First-principles data

Crystal & Space group & Method & Result \\
\hline
KCeNiS3 & Cmcm & r²SCAN & per-atom electron population of the occupied K(3p) states 6.0; centre of gravity of the occupied K 3p states with respect to the top of the valence band -14.07 eV; per-atom electron population of the occupied Ce(5d) states 2.2; per-atom electron population of the occupied Ce(4f) states 1.1; centre of gravity of the occupied Ce 4f states with respect to the top of the valence band -1.18 eV; per-atom electron population of the occupied Ni(3d) states 8.6 \\
La4NiGa3 & Pmm2 & PET-OMat-S (machine-learned potential) & frequency of the lowest Γ-point optical mode (negative values denote imaginary frequencies) 23.70 cm^-1 \\
Fe2ZrGa & Fm-3m & r²SCAN & enthalpy of formation -0.09 eV/atom \\
Sr$_5$Sn$_2$P$_6$ & Pbam & r2SCAN+rVV10 & distance to the convex hull 0.0 meV atom⁻¹; cohesive energy (E$_{coh}$) 3.97 eV/atom; ρ 4.11 g/cm³; DFT+SOC formation energy -1.050 eV/atom \\